DFT results

With r2SCAN with spin–orbit coupling, we obtain for intermetallic ScMgCo4 (F-43m) a m_orb(Sc) for M ∥ a of -0.012 μ_B and a m_orb(Co) for M ∥ a of 0.081 μ_B.
Calculations on W 4f7/2 in bismuth tungstate (Aea2) with HSE06 yield a binding energy relative to the valence band maximum of 32.77 eV.
Calculations on Ru3Ge (ruthenium germanide) (Fm-3m) with GAM yield a magnetization M of 0.71 μ_B/atom.
With r2SCAN, we obtain for the (10-14) surface of Ag3BiTe3 (R-3) (remark: perhaps lowered by a distortion) a surface energy of 0.25 J/m².
With r2SCAN+rVV10, we obtain for Na2Cu2CrTe4 (sodium copper chromium telluride) (C2/m) a D(E) averaged from about 0.2 eV below to about 0.2 eV above EF of 0.280 states/eV per atom, a spin polarization near the Fermi level of 6.50 % and a highest spin moment of any atom of 3.309 μ_B.
Calculations on Zr3P2O3 (Cmcm) with PBEsol yield a softest optical mode frequency at q = 0 (negative if unstable) of -249.7 1/cm.
Calculations on Sr3PdP4 (Immm) with HSE06 yield a calculated band gap Eg of 0.00 eV.
Calculations on CsTlY2S4 (cesium thallium yttrium sulfide) (P-6m2) with r2SCAN+rVV10 yield a maximum phonon wavenumber of 316 1/cm, a maximum ωLO(Γ) of 316 1/cm, a mean vibrational frequency of 159 1/cm, a Debye temperature θD from the average phonon frequency of 304 K, a widest gap in the phonon density of states of 17 1/cm and a phonon zero-point energy EZP of 29.5 meV per atom.
Calculations on Y on Zr's site next to interstitial H in monoclinic ZrO2 (P21/c) with HSE06 (remark: shallow levels aren't counted) yield a maximum stable charge of 1 e and a minimum stable defect charge q of -2 e.
Calculations on Sr2Cu3O4Br2 (I4/mmm) with r2SCAN+U yield an EFG tensor eigenvalue Vzz for Sr of -0.132 ×10²¹ V/m², an asymmetry parameter η of the Sr EFG tensor of 0.08, a magnitude of the Sr quadrupole coupling constant of 0.976 MHz, a highest NQR transition frequency for Sr of 0.163 MHz, an EFG tensor eigenvalue Vzz for O of 7.83 ×10²¹ V/m² and an asymmetry parameter η of the O EFG tensor of 0.72.
Calculations on intermetallic PdAu2Ga3 (Pmc21) with r2SCAN yield a ratio of absorption cross-section to particle volume for a small sphere suspended in water at wavelengths of 400 to 700 nm of 11 μm²/μm³ and a ratio of absorption cross-section to particle volume for a small sphere suspended in water at wavelengths of 700 to 1350 nm of 3.5 μm²/μm³.
Calculations on Ag(110) [Fm-3m]/In2O3(110) [Ia-3] with r2SCAN+rVV10 yield a minimum interfacial distance of 2.28 Å and an interface dipole Δ of -0.304 eV.